Calculated properties

[hybrid DFT (HSE06)] Al4SiGe3P4 (Cm): unit cell volume = 508.6 Å³, number of formula units Z = 2, volume per atom = 21.19 Å³
[DFT (PBEsol)] Gd3ZrO (P-4m2): unit cell volume = 110.3 Å³, number of formula units Z = 1, volume per atom = 22.06 Å³
[SevenNet-0 (machine-learned potential)] rhombohedral barium palladium oxide Ba₆Pd₅O₁₅ (R32): unit cell volume (hexagonal axes) = 1260 Å³, number of atoms in the cell = 78, volume per atom = 16.16 Å³
[DFT (PBEsol)] cubic Ag₂CdPb intermetallic (Fm3̄m): unit cell volume = 332.0 Å³, number of formula units Z = 4, volume per atom = 20.75 Å³